First-principles data

Cd4HgS2Te2Se [Cm, #8] / Stillinger-Weber (force field) / volume of the unit cell 576.3 Å³ / number of formula units Z 2
Ba4PI2Br3 [Cm, #8] / PET-OMat-S (machine-learned potential) / volume of the unit cell (Z = 2) 911.0 Å³
Ag4CoO4 [P42/nmc] / r2SCAN meta-GGA / volume of the unit cell 358.4 Å³ / number of formula units Z 2
KNaO [F-43m, #216] / WC / volume of the unit cell (Z = 4) 217.3 Å³
ScNi4Pt [F-43m, #216] / r2SCAN meta-GGA / volume of the unit cell 302.2 Å³ / number of formula units Z 4
2H-GaSb / PET-MAD-S 1.6 (machine-learned potential) / volume of the unit cell 115.7 Å³ / number of formula units Z 2
Ca2TiS4 [Cmmm] / DFT (PBEsol) / volume of the unit cell (14 atoms) 324.9 Å³
Mo3Mn3C [Fd-3m] / r2SCAN meta-GGA / volume of the unit cell (Z = 16) 1449 Å³
SbGa2AlP4 [P-4m2, #115] / GFN1-xTB (tight binding) / volume of the unit cell 186.8 Å³ / number of atoms in the cell 8
Ba2MgMnO6 [Fm-3m] / DFT (PBE) / volume of the unit cell (Z = 4) 508.8 Å³
HgSe [P-3m1] / rev-vdW-DF2 / volume of the unit cell (Z = 2) 117.2 Å³
TaGe2 [P4/nmm, #129] / vdW-DF3-opt2 / volume of the unit cell 101.6 Å³ / number of atoms in the cell 6